When C13H10BrClN2PdS in P-1 is calculated with r2SCAN+rVV10, the effective mass of electrons is 19.00 m_0.
When Cs2DyErSe4 in P-3m1 is calculated with r2SCAN+rVV10, the effective mass of electrons is 0.48 m_0.
When Rb2Al2Si3O10 in Fdd2 is calculated with r2SCAN meta-GGA, the effective mass of electrons is 0.48 m_0.
We ran r2SCAN+rVV10 on Zn2SiTe4 in I-42m and found that its effective mass of electrons is 0.59 m_0.
When Zn3SeTe2 in C222 is calculated with GLLB-SC, the effective mass of electrons is 0.06 m_0.
We ran r2SCAN+rVV10 on Tl2PdI2Cl4 in C2/m and found that its effective mass of electrons is 0.19 m_0.
When CsGaTiO4 in Cm is calculated with r2SCAN meta-GGA, the effective mass of electrons is 23.00 m_0.
When Fr5PaO5 in C2/m is calculated with r2SCAN+rVV10, the effective mass of electrons is 0.48 m_0.
When Ta2MoO6 in P42/mnm is calculated with r2SCAN+U, the effective mass of electrons is 1.10 m_0.
When Rb2GeSe3 in C2/m is calculated with r2SCAN+rVV10, the effective mass of electrons is 1.00 m_0.
We ran r2SCAN+rVV10 on Tl3Bi2SbTe6 in C2/m and found that its effective mass of electrons is 0.15 m_0.
When Fr2Li3GaO4 in Ibam is calculated with r2SCAN meta-GGA, the effective mass of electrons is 0.33 m_0.
We ran mBEEF on NaBi2TaO6 in R3 and found that its effective mass of electrons is 1.05 m_0.
We ran HSE06 hybrid DFT on Sb2SSe2 in Cc and found that its effective mass of electrons is 0.36 m_0.
When SrAl2O4 in P21 (-1.5% biaxial strain in the (100) plane) is calculated with GGA-PBEsol, the effective mass of electrons is 0.41 m_0.
When Rb2DyHoTe4 in P2/m is calculated with r2SCAN+rVV10, the effective mass of electrons is 0.48 m_0.